Formula, Space group, Method, Result, experimental value
PuCl3, #176, DFT (r2SCAN), energy above hull 0.0 meV/atom; cohesive energy 4.24 eV/atom; density 5.71 g/cm³; formation energy with spin-orbit coupling -2.430 eV/atom, "density = 5.6 g/cm³, formation enthalpy = -959.8 kJ/mol (298 K)"
Na2BaCuV2O8, C2/c, r2SCAN+U, energy above hull 0.0 meV/atom; density 4.24 g/cm³, -
NaGa(SO4)2, C2/m, DFT (r2SCAN), energy above hull 0.0 meV/atom; cohesive energy 4.45 eV/atom; density 3.31 g/cm³, -
ZnMnAl4Se8, #5, DFT (r2SCAN), energy above hull 1 meV/atom; cohesive energy 3.81 eV/atom; density 4.14 g/cm³, -
BaGd2O4, #227, DFT (r2SCAN), energy above hull 28 meV/atom; cohesive energy 6.51 eV/atom; density 6.67 g/cm³, -
CuMnFe4O8, #216, r2SCAN+U, energy above hull 64 meV/atom; density 5.12 g/cm³, -
YCrTeO6, #163, r2SCAN+U, energy above hull 0.0 meV/atom; density 5.48 g/cm³; formation energy with spin-orbit coupling -2.404 eV/atom, -
La2ScTaO7, Imma, DFT (r2SCAN), energy above hull 0.0 meV/atom; cohesive energy 7.28 eV/atom; density 6.73 g/cm³; formation energy with spin-orbit coupling -3.665 eV/atom, -
Fe2Al9Si4O24, #12, r2SCAN+U, energy above hull 13 meV/atom; density 3.86 g/cm³, -
AgPS2, R-3, DFT (r2SCAN), energy above hull 68 meV/atom; cohesive energy 3.22 eV/atom; density 3.95 g/cm³, -
ordered Ba0.8Ca0.2Po, #166, r2SCAN+rVV10, energy above hull 15 meV/atom; cohesive energy 4.14 eV/atom; density 6.27 g/cm³; formation energy with spin-orbit coupling -1.702 eV/atom, -
Al2PuBr8, #15, r2SCAN+rVV10, energy above hull 51 meV/atom; cohesive energy 3.50 eV/atom; density 4.24 g/cm³; formation energy with spin-orbit coupling -1.372 eV/atom, -
Lu3B5O12, Pmna, DFT (r2SCAN), energy above hull 0.0 meV/atom; cohesive energy 7.05 eV/atom; density 7.08 g/cm³, -
Ba3NpTi2O9, #164, DFT (r2SCAN), energy above hull 19 meV/atom; cohesive energy 6.43 eV/atom; density 6.97 g/cm³; formation energy with spin-orbit coupling -3.393 eV/atom, -
Cs2ZnRu(CN)6, Fm-3m, DFT (r2SCAN), energy above hull 0.0 meV/atom; cohesive energy 5.47 eV/atom; density 3.28 g/cm³, -
ReTe2Cl12, P-1, r2SCAN+rVV10, energy above hull 0.0 meV/atom; cohesive energy 2.77 eV/atom; density 3.56 g/cm³; formation energy with spin-orbit coupling -0.839 eV/atom, -
Rb3LiCu2F9, #164, DFT (r2SCAN), energy above hull 16 meV/atom; cohesive energy 3.81 eV/atom; density 4.64 g/cm³, -
ordered Mg0.5Hg0.5Br, #166, r2SCAN+rVV10, energy above hull 104 meV/atom; cohesive energy 2.56 eV/atom; density 5.00 g/cm³; formation energy with spin-orbit coupling -1.154 eV/atom, -
NbIrS4, #31, r2SCAN+rVV10, energy above hull 0.0 meV/atom; cohesive energy 5.35 eV/atom; density 5.94 g/cm³; formation energy with spin-orbit coupling -0.905 eV/atom, -
KRa2IO6, Fm-3m, DFT (r2SCAN), energy above hull 0.0 meV/atom; cohesive energy 4.10 eV/atom; density 7.09 g/cm³; formation energy with spin-orbit coupling -1.883 eV/atom, -
CsNaThBr6, #163, r2SCAN+rVV10, energy above hull 52 meV/atom; cohesive energy 3.85 eV/atom; density 3.87 g/cm³; formation energy with spin-orbit coupling -1.939 eV/atom, -
Cr(NH3)2HP2O7·3H2O, P-1, r2SCAN+U+rVV10, energy above hull 25 meV/atom; density 2.15 g/cm³, -
RbKYb2P2, #99, r2SCAN+rVV10, energy above hull 69 meV/atom; cohesive energy 3.18 eV/atom; density 4.77 g/cm³; formation energy with spin-orbit coupling -0.942 eV/atom, -
AgAuSe4, P2/c, DFT (r2SCAN), energy above hull 5 meV/atom; cohesive energy 2.83 eV/atom; density 7.17 g/cm³; formation energy with spin-orbit coupling -0.104 eV/atom, -
FrNbS4, #15, r2SCAN+rVV10, energy above hull 75 meV/atom; density 3.65 g/cm³; formation energy with spin-orbit coupling -1.033 eV/atom, -
MgV4O9, #85, r2SCAN+U, energy above hull 57 meV/atom; density 3.84 g/cm³, -
Cu5MnBr12, #12, r2SCAN+U+rVV10, energy above hull 13 meV/atom; density 4.88 g/cm³, -
Cu6Zn3As4S12, #146, DFT (r2SCAN), energy above hull 32 meV/atom; cohesive energy 3.42 eV/atom; density 4.40 g/cm³, "density = 4.3 g/cm³ (nowackiite, single crystal, calculated from cell, X-ray)"
K2HgI3Br, #40, r2SCAN+rVV10, energy above hull 4 meV/atom; cohesive energy 2.39 eV/atom; density 4.44 g/cm³; formation energy with spin-orbit coupling -1.184 eV/atom, -
Co2ZnSi, P4/mmm, DFT (r2SCAN), energy above hull 0.0 meV/atom; cohesive energy 4.17 eV/atom; density 8.05 g/cm³, -
CaCuRhF6, #102, DFT (r2SCAN), energy above hull 128 meV/atom; cohesive energy 4.30 eV/atom; density 4.41 g/cm³, -
CdSnGeBr6, #163, r2SCAN+rVV10, energy above hull 43 meV/atom; cohesive energy 2.74 eV/atom; density 4.70 g/cm³; formation energy with spin-orbit coupling -0.764 eV/atom, -